Calculations on rhombohedral Cs2SN2 (R-3m) with LDA yield a lowest zone-centre optic mode frequency (negative when imaginary) of 69.68 1/cm.
Calculations on tetragonal ZnIr2Zr (P4/mmm) (under biaxial strain of -0.75% in the (110) plane) with PET-OMat-S (machine-learned potential) yield a lowest zone-centre optic mode frequency (negative when imaginary) of 115.7 1/cm.
Calculations on rhombohedral Ti2Ge5C7 (R3m) (under biaxial strain of +2.4% in the (0001) plane, other dimensions fixed) with PBEsol yield a lowest zone-centre optic mode frequency (negative when imaginary) of 57.00 1/cm, a direction-averaged optical dielectric constant of 11.28 and an orientationally averaged refractive index in the long-wavelength limit of 3.359.
With PBEsol, we obtain for tetragonal Al4CN2O (I-42m) (under an applied pressure of 12 GPa) a lowest zone-centre optic mode frequency (negative when imaginary) of 299.3 1/cm, a lattice thermal conductivity (κ_xx + κ_yy + κ_zz)/3 at 300 K of 139.1 W m⁻¹ K⁻¹, a phonon thermal conductivity perpendicular to the c-axis at 300 K of 140.7 W m⁻¹ K⁻¹, a lattice thermal conductivity parallel to c (300 K) of 135.8 W m⁻¹ K⁻¹ and an isotopically pure lattice thermal conductivity κ_pure at 300 K, averaged over x, y and z of 139.3 W m⁻¹ K⁻¹.
With r²SCAN, we obtain for In2TiF6 (C2/m) (remark: doubtful: it relaxed to a cell whose proportions differ from the given one's by over 8%) a lowest zone-centre optic mode frequency (negative when imaginary) of 26.28 1/cm, a direction-averaged optical dielectric constant of 3.612 and an orientationally averaged refractive index in the long-wavelength limit of 1.901.
With PBEsol, we obtain for tetragonal Pb5CoGd (P4/mmm) a lowest zone-centre optic mode frequency (negative when imaginary) of 39.30 1/cm.
Calculations on Li3Pb (Fm-3m) (at 3 GPa) with HSE06 yield a lowest zone-centre optic mode frequency (negative when imaginary) of 227.3 1/cm.
Calculations on InGa3As4 (R3m) with PBEsol yield a lowest zone-centre optic mode frequency (negative when imaginary) of 39.47 1/cm.
Calculations on rhombohedral Cu2PdMg4 (R-3m) with PET-OMat-S (machine-learned potential) yield a lowest zone-centre optic mode frequency (negative when imaginary) of 93.02 1/cm.
Calculations on trigonal Ru3Ir3W2 (P-3m1) with HSE06 yield a lowest zone-centre optic mode frequency (negative when imaginary) of 108.8 1/cm.
With PET-OMat-S (machine-learned potential), we obtain for monoclinic CuAg2Co3 (C2/m) a lowest zone-centre optic mode frequency (negative when imaginary) of 83.80 1/cm.
Calculations on tetragonal Ag5ScSr (I-4m2) with PET-OMat-S (machine-learned potential) yield a lowest zone-centre optic mode frequency (negative when imaginary) of 45.85 1/cm.
Calculations on orthorhombic Sc3CAs (Cmcm) with PBEsol yield a lowest zone-centre optic mode frequency (negative when imaginary) of 123.1 1/cm.
With r²SCAN, we obtain for rhombohedral CsIF6 (R-3) a lowest zone-centre optic mode frequency (negative when imaginary) of -76.11 1/cm, a direction-averaged optical dielectric constant of 2.336, an orientationally averaged refractive index in the long-wavelength limit of 1.528 and a n_e − n_o of 0.022.
With PBEsol, we obtain for orthorhombic Bi2La3Te (Immm) a lowest zone-centre optic mode frequency (negative when imaginary) of 48.83 1/cm.
With PBEsol, we obtain for hexagonal GaInZn4O7 (P63/mmc) (under biaxial strain of -3.6% in the (11-20) plane) a lowest zone-centre optic mode frequency (negative when imaginary) of 22.13 1/cm.
With Stillinger-Weber (force field), we obtain for rhombohedral Hg2CdS2Se (R3m) a lowest zone-centre optic mode frequency (negative when imaginary) of 47.48 1/cm.
Calculations on YNiP2 (I-4m2) with PET-OMat-S (machine-learned potential) yield a lowest zone-centre optic mode frequency (negative when imaginary) of 161.2 1/cm.
With PET-MAD-S 1.6 (machine-learned potential), we obtain for TiPt4Al (Cmmm) a lowest zone-centre optic mode frequency (negative when imaginary) of 66.66 1/cm.
With PBEsol, we obtain for monoclinic ZrTl2Cl4IBr (Cm) a lowest zone-centre optic mode frequency (negative when imaginary) of 21.91 1/cm, a direction-averaged optical dielectric constant of 4.556 and an orientationally averaged refractive index in the long-wavelength limit of 2.134.
Calculations on Heusler GaNi2Nb with PET-OMat-S (machine-learned potential) yield a lowest zone-centre optic mode frequency (negative when imaginary) of 126.2 1/cm.
Calculations on FeTi2Si2 (Immm) with PBEsol yield a lowest zone-centre optic mode frequency (negative when imaginary) of 168.1 1/cm.
Calculations on tetragonal CoRuZrSc (P4mm) with optPBE-vdW yield a lowest zone-centre optic mode frequency (negative when imaginary) of 115.4 1/cm.
Calculations on rhombohedral ordered Mg0.5Hg0.5S (R-3m) with PET-OMat-S+D3(BJ) (machine-learned potential) yield a lowest zone-centre optic mode frequency (negative when imaginary) of 73.37 1/cm.
With PET-OMat-S (machine-learned potential), we obtain for tetragonal NiRhAl4 (I422) a lowest zone-centre optic mode frequency (negative when imaginary) of 113.0 1/cm.
With r²SCAN, we obtain for Cd6InSb (I4/mmm) a lowest zone-centre optic mode frequency (negative when imaginary) of 20.02 1/cm.
With r²SCAN, we obtain for rhombohedral ordered Si0.25Ge0.75 (R3m) a lowest zone-centre optic mode frequency (negative when imaginary) of 58.93 1/cm.
Calculations on Pb4HgS3Se2 (I4mm) with PET-OMat-S (machine-learned potential) yield a lowest zone-centre optic mode frequency (negative when imaginary) of 12.11 1/cm.
With PBEsol, we obtain for rhombohedral Sn4Pt2Rh (R-3m) a lowest zone-centre optic mode frequency (negative when imaginary) of 58.30 1/cm.
Calculations on orthorhombic RuScK2O6 (Amm2) with MACE-MPA-0 (machine-learned potential) yield a lowest zone-centre optic mode frequency (negative when imaginary) of 67.50 1/cm.
Calculations on orthorhombic SbO2At (Cmcm) (under biaxial strain of +2% in the (001) plane, other dimensions fixed) with r2SCAN+D3(BJ) yield a lowest zone-centre optic mode frequency (negative when imaginary) of -37.35 1/cm.
With r²SCAN, we obtain for orthorhombic AlFe (Imma) (under an applied pressure of 6 GPa) (remark: doubtful: the cells may differ in a second way, such as a distortion that only some of them made, so their differences needn't come from the stated change) a lowest zone-centre optic mode frequency (negative when imaginary) of 103.5 1/cm.